Simulation summary

KNaLa₂Ag(BO₃)₃ [#46] by r2SCANh → calculated band gap 3.7 eV
ScNbRh₆ [#225] by DFT-r2SCAN → calculated band gap 0.0 eV
TeSeI₂ [#8] by DFT-HSE06 → calculated band gap 0.8 eV
DySb [#221] by DFT-HSE06 (remark: 4f levels left out) → calculated band gap 0.0 eV
MgZn₅S₂Te₄ [#156] by r2SCANh → calculated band gap 1.5 eV
C20H18F8I2N4O2 [P-1] by DFT-HSE06 → calculated band gap 4.7 eV
PtMoS₄ [#12] by DFT (LDA) → calculated band gap 0.0 eV
MgLu₃N [#221] by DFT-HSE06 → calculated band gap 0.0 eV
V₂MoSi [#40] by HSEsol → calculated band gap 0.0 eV
CdGa₄Bi₄S [#160] by DFT-HSE06 → calculated band gap 0.0 eV
MgRh₂Sb [#225] by DFT-r2SCAN → calculated band gap 0.0 eV
CuNbO₃F [#2] by DFT-HSE06 → calculated band gap 4.0 eV
AuSCl₃ [#15] by r2SCAN+rVV10 → calculated band gap 0.8 eV
ScAgCuSn [#216] by DFT-r2SCAN → calculated band gap 0.0 eV
Rb₂K₅Au₃O₂ [#139] by DFT-HSE06 → calculated band gap 1.5 eV
ScInTe₃ [#36] by DFT-HSE06 → calculated band gap 1.2 eV
MgNbOsGa [#216], (110) slab, film 6.6 angstroms in thickness by DFT-HSE06 → calculated band gap 0.0 eV
ZnCuGaAl [#67] by DFT-HSE06 → calculated band gap 0.0 eV
Ba2BiInO6 [Fm-3m] by DFT-HSE06 → calculated band gap 0.9 eV
Sc₂PS [#123] by DFT-r2SCAN → calculated band gap 0.0 eV
Fr₃KPo₂ [#115] by DFT-HSE06 → calculated band gap 1.6 eV
NH₄F [#186] by DFT-HSE06 → calculated band gap 7.8 eV
Na₈Al₆Si₆O₂₅ [#195] by DFT-HSE06 → calculated band gap 2.6 eV
Ca₄Bi₂O₉ [#14] by DFT-HSE06 → calculated band gap 2.5 eV